lithium zinc germanate (Pc), evaluated at temperature T = 600 K / r2SCAN / lattice thermal conductivity κL of an individual 100 nm crystallite along the a axis: 4.7 W/m-K / grain-interior phonon thermal conductivity parallel to b at 100 nm grain size: 3.8 W/m-K / κL ∥ c (within one 100 nm grain): 4.1 W/m-K
disilicon dinitride oxide (Cmc2_1), H(i)-H(i) associate / HSE06 (remark: the host may rearrange around H_i–H_i(-2)) / ε(0/2−) − Ev: 5.53 eV / Ec − ε(0/2−): 1.08 eV
Ti5Nb5Ge6 (Amm2) / r2SCAN / nearest-neighbour Ti–Ti distance: 2.57 Å / nearest-neighbour bond length d(Nb–Ge): 2.62 Å / nearest-neighbour bond length d(Ti–Ge): 2.62 Å
CaAu2AlSi (calcium gold aluminum silicide) (I-4m2) / r2SCAN / formation energy per atom: -0.6 eV per atom
LaScNi2Ge2 (lanthanum scandium nickel germanide) (P-3m1) / r2SCAN / Fermi-level DOS projected onto La 5d orbitals (per eV per La atom): 0.53 / Fermi-level DOS projected onto La 4f orbitals (per eV per La atom): 0.065 / Fermi-level DOS projected onto Sc 3d orbitals (per eV per Sc atom): 0.26 / Fermi-level DOS projected onto Ni 3d orbitals (per eV per Ni atom): 0.42 / Fermi-level DOS projected onto Ge 4s orbitals (per eV per Ge atom): 0.010 / Fermi-level DOS projected onto Ge 4p orbitals (per eV per Ge atom): 0.29
SrAg2Au intermetallic (R3m) / r2SCAN / resistivity ρ at 300 K: 14 μΩ cm
Ag2ZnSnTe4 (I-42m) / r2SCAN+rVV10 / modulus of elasticity in shear: 14.6 GPa / E-modulus: 39.6 GPa / ν: 0.36 / mass density: 5.98 g/cm^3 / inverse volume compressibility: 46.5 GPa / Ranganathan–Ostoja-Starzewski anisotropy index: 0.91
TiZr3Rh4 (Pmmm) / PBEsol / DOS within ~0.2 eV of EF: 0.936 states/eV per atom
AgNi2TeO6 (P1) / r2SCAN+U / formation energy per atom: -1.0 eV per atom
CuAl2-type Ta2Ni (I4/mcm), +3% biaxial strain in the (001) plane, other dimensions held / HSE06 / lowest optical phonon frequency at Γ (imaginary shown as negative): 50.11 1/cm
Ti4AuSi4 (titanium gold silicide) (C2/m) / r2SCAN / nearest-neighbour Si–Si distance: 2.33 Å / nearest-neighbour bond length d(Au–Si): 2.44 Å / nearest-neighbour bond length d(Ti–Si): 2.54 Å
CuPt3O8 (copper platinum oxide) (R-3m) / r2SCAN+rVV10 / spin-orbit-corrected cohesive energy E_coh: 4.20 eV per atom
Cs2Re2S5 (cesium rhenium sulfide) (R-3c) / r2SCAN+rVV10 / conduction-band effective mass: 2.80 m_0
YRh4In6 intermetallic (I-42m) / r2SCAN / EFG tensor eigenvalue Vzz for Y: 7.19 ×10²¹ V/m² / EFG asymmetry (Y): 0.00 / EFG tensor eigenvalue Vzz for Rh: 6.92 ×10²¹ V/m² / EFG asymmetry (Rh): 0.14
trigonal SrMg2N2(10-11) on top of trigonal SiO2(10-10) / r2SCAN+rVV10 / shortest interatomic distance across the interface: 1.64 Å
BaTeF6(1 1 0) surface (Fdd2), terminated by 2 F (out of 3 F), with half a plane of F, half a plane of Te, BaF, F, F, half a plane of F, F (out of 3 F) and 2 F beneath, from the bulk band edges / HSE06 / conduction band minimum below the vacuum level: 2.5 eV